Simulation summary

crystal & space group & method & remark & E$_{FS}$(H$_{2}$O dissociation, adjacent fragments, r²SCAN) [eV] \\
\hline
rhombohedral HfZrN$_{2}$(10$\bar{1}$4) slab & R$\bar{3}$m & r2SCAN & on (10−14), O next to Zr, H to N & -0.78 \\